First-principles data

monoclinic Hf1 Pm2 Rb2 Te6 (space group No. 12)
functional: r²SCAN+rVV10 shifted to the HSE06 gap
refractive index extrapolated to infinite wavelength: 2.63
high-frequency relative permittivity: 6.92
n(589 nm): 3.33
birefringence in the long-wavelength limit: 0.320
optical birefringence at 589 nm: 0.932
direct absorption onset at α = 1 μm⁻¹: 2.21 eV

Y2GeO5 (space group Cmc21)
functional: r²SCAN
calculated lowest direct band-gap energy E_dir: 3.006 eV

BaSF (space group C2/m), O on F's site
functional: r²SCAN with HSE06 band edges
remark: further charges may be stable
zero-phonon line for electron capture in charge state 0: 2.69 eV
structural relaxation energy after a defect of charge 0 captures an electron: 0.67 eV
mean energy of the phonons coupled to electron capture by a center of charge 0: 43 meV
HR factor S, lower limit (e⁻ capture, charge state 0): 15.8
classical barrier for nonradiative electron capture in the 0 charge state: 1.51 eV
emission peak energy for radiative electron capture in charge state 0: 2.02 eV

tetragonal Ga1 Ir3 V2 (space group No. 123)
functional: r²SCAN
ρ: 15.09 g cm⁻³
mean nearest-neighbour (NN) spacing: 2.635 Å
lattice parameter a: 2.789 Å
cell parameter along the c axis: 10.58 Å
Ga-site bond length averaged over the 12 nearest neighbours: 2.693 Å

Co2CdSi (space group Cmmm)
functional: r²SCAN+rVV10
electronic density of states near the Fermi level (within about 0.4 eV): 0.571 states/eV per atom

NiSb/ZnO(10-10) interface
functional: r²SCAN with HSE06 band edges
remark: this method failed its lab check
Ec − EF at the interface: 0.06 eV
EF − Ev at the interface: 2.44 eV

trigonal Ni1 Pt1 Si1 (space group No. 156), +2.4% uniaxial strain along [1-100]
functional: r²SCAN
λe-ph: 0.250
electron MFP at 300 K: 11.96 nm

hexagonal Cu1 Se2 Ti3 Zr3 (space group No. 189)
functional: HISS
electronic density of states near the Fermi level (within about 0.2 eV): 0.367 states/eV per atom

tetragonal K2 Na1 O4 Sb1 (space group No. 82)
functional: WC
remark: doubtful: it includes the strain energy of another functional's geometry
E_f: -1.57 eV/atom

Pd2Pt3 (space group I4/mmm)
functional: r²SCAN
E_f: -0.02 eV/atom

In2Al (space group Fddd), neutral Al interstitial, 36-atom cell
functional: HSE06
electronic density of states near the Fermi level (within about 0.4 eV): 0.382 states/eV per atom

hexagonal Ge6 Mn6 Zr1 (space group No. 191), single hafnium impurity atom
functional: r²SCAN
remark: it replaces Zr; with a chemical potential of -1.88 eV for the replaced atom
heat of solution with respect to the pure elemental solute: -1.55 eV